Computed values

La3Ce in Pm-3m was studied in DFT (PBEsol), where its unit cell volume (4 atoms) equals 123.7 Å³. Within r2SCAN+U, Ca4NiO5 in R-3m is found to have a unit cell volume (hexagonal axes) of 762.6 Å³ and a number of formula units Z of 6. Within DFT (PBE), Hf2BTe in P63/mmc is found to have a unit cell volume (8 atoms) of 150.5 Å³. Within SOGGA11, Ni₃Cu₃Ga₂ in Pmmm is found to have a unit cell volume (8 atoms) of 102.4 Å³ and a volume per atom of 12.80 Å³. C40 TaGe₂ was studied in DFT-LDA, where its unit cell volume equals 139.1 Å³, its number of formula units Z equals 3 and its volume per atom equals 15.46 Å³. Within r2SCAN meta-GGA, Ba₂FeCrO₈ in P2₁/m is found to have a unit cell volume of 366.7 Å³ and a number of formula units Z of 2. Within DFT (PBE), GaLuO₃ in Cm (remark: doubtful: the cells may differ in a second way, such as a distortion that only some of them made, so their differences needn't come from the stated change) is found to have a unit cell volume of 232.6 Å³, a number of formula units Z of 4 and a volume per atom of 11.63 Å³. Within HSE06 hybrid DFT, MgTaRh2 in Fm-3m is found to have a unit cell volume of 241.5 Å³ and a number of formula units Z of 4. Within r2SCAN meta-GGA, YZrFe₂Ge₂C in Cm is found to have a unit cell volume (14 atoms) of 218.7 Å³. Within r2SCAN+rVV10, BaSr3Pt in Pmn21 is found to have a unit cell volume (10 atoms) of 463.1 Å³. Within r2SCAN meta-GGA, RbVTeO₆ in P2₁ is found to have a unit cell volume of 503.3 Å³, a number of atoms in the cell of 36 and a volume per atom of 13.98 Å³. Within r2SCAN meta-GGA, Mn₉Co₁₆Si₇ in Fm3̄m is found to have a unit cell volume of 1403 Å³ and a number of formula units Z of 4. RbGaTe₂ in I4/mcm was studied in BEEF-vdW, where its unit cell volume equals 591.0 Å³, its number of atoms in the cell equals 16 and its volume per atom equals 36.93 Å³. Within DFT (PBE), Ga₂Al₃N₄As in R3m is found to have a unit cell volume (hexagonal axes, Z = 3) of 400.7 Å³ and a volume per atom of 13.36 Å³. BaScIrO₆ in P312 was studied in SevenNet-l3i5 (machine-learned potential), where its unit cell volume (Z = 1) equals 145.9 Å³. HgZn₃₄PtTe₃₆ in Pmm2 was studied in r2SCAN meta-GGA, where its unit cell volume equals 2065 Å³ and its number of formula units Z equals 1. Within r2SCAN meta-GGA, TlSbTe₂ in R3̄m is found to have a unit cell volume (hexagonal axes) of 410.9 Å³ and a number of atoms in the cell of 12. Li3CaRu2Ga6 in R3m was studied in r2SCAN meta-GGA, where its unit cell volume (hexagonal axes) equals 604.3 Å³ and its number of formula units Z equals 3. Within r2SCAN+rVV10, Pb3Se4 in P2 is found to have a unit cell volume (Z = 9) of 1811 Å³. Within MACE-MPA-0 (machine-learned potential), CrCu3TeSe3 in R3m is found to have a unit cell volume (hexagonal axes, 24 atoms) of 577.5 Å³. Within r2SCAN meta-GGA, Ba₅Zr₂P₃ in P6̄m2 is found to have a unit cell volume (Z = 4) of 1747 Å³. Ga₆AlNSb₆ in Imm2 was studied in DFT (PBEsol), where its unit cell volume equals 705.3 Å³, its number of atoms in the cell equals 28 and its volume per atom equals 25.19 Å³. Within MACE-MPA-0 (machine-learned potential), LuAlS₃ in C2/m is found to have a unit cell volume (20 atoms) of 420.1 Å³. Within HSE06 hybrid DFT, Pd₄AuCuSn₂ in Pmmm is found to have a unit cell volume of 129.7 Å³ and a number of atoms in the cell of 8.